We ran DFT-PBE on triclinic TaNbTiVSe8 in P-1, No. 2 (remark: another spin order may be lower) and found that its total spin moment is 2.25 μB/formula unit. We ran DFT (r2SCAN) on Y3InS2 in P63/mmc and found that its total spin moment is 0.00 μB/formula unit. We ran DFT (r2SCAN) on trigonal magnesium zirconium bromide (Mg2ZrBr6) in P3m1, No. 156 and found that its total spin moment is 0.00 μB/formula unit. When triclinic lead beryllium tin telluride (Pb11BeSn4Te16) in P1, No. 1 is calculated with HSEsol, the total spin moment is 0.00 μB/formula unit. When tetragonal ErOAt in P4/nmm, No. 129 is calculated with r2SCAN+rVV10 (remark: 4f moments left out), the total spin moment is 0.00 μB/formula unit. When SrW3 in Immm is calculated with DFT (r2SCAN) (remark: the magnetic order is undecided), the total spin moment is 0.09 μB/formula unit. We ran DFT-PBEsol on TiPt2Al4 in R-3m (remark: other calculations of this phase find no net moment) and found that its total spin moment is 0.66 μB/formula unit. We ran DFT-PBE on orthorhombic tantalum iron osmium antimonide (Ta3Fe2OsSb3) in Imm2, No. 44 and found that its total spin moment is 0.00 μB/formula unit. When rhombohedral YGe2SbSe6 in R3, No. 146 is calculated with rev-vdW-DF2, the total spin moment is 0.00 μB/formula unit. When orthorhombic cadmium technetium oxide (Cd2TcO4) in Pbam, No. 55 is calculated with DFT (r2SCAN), the total spin moment is 0.00 μB/formula unit. When monoclinic Sb2AsS2 in C2/m, No. 12 is calculated with r2SCAN+rVV10, the total spin moment is 0.00 μB/formula unit. When monoclinic K2CSe3 in C2/c, No. 15 is calculated with DFT (r2SCAN), the total spin moment is 0.00 μB/formula unit. When cubic sodium yttrium chloride (Na3YCl6) in Fm-3m, No. 225 is calculated with r2SCAN+rVV10, the total spin moment is 0.00 μB/formula unit. When NZP-type RbZr2(PO4)3 is calculated with DFT (r2SCAN), the total spin moment is 0.00 μB/formula unit. When CrSi2-type TaGe2 is calculated with DFT (r2SCAN), the total spin moment is 0.00 μB/formula unit. When tetragonal magnesium chromium arsenide (MgCrAs) in P4/nmm, No. 129 is calculated with r2SCAN+rVV10, the total spin moment is 0.00 μB/formula unit.